DFT results

Cr4Ir3Rh (#139) was studied in DFT-LDA, where its cell volume V (16 atoms) equals 199.1 Å³.
Within SevenNet-0 (machine-learned potential), Ba2LiAgCu2As4 (#115) is found to have a unit cell volume of 215.7 Å³, a number of atoms in the cell of 10 and a volume per atom of 21.57 Å³.
Within DFT-LDA, TiMnS4 (P21/c) (remark: doubtful) is found to have a unit cell volume of 181.7 Å³ and a number of atoms in the cell of 12.
WMo2ReS8 (#44) was studied in GFN1-xTB (tight binding) (remark: doubtful: it relaxed to a cell whose proportions differ from the given one's by over 8%), where its unit cell volume equals 419.0 Å³, its number of formula units Z equals 2 and its volume per atom equals 17.46 Å³.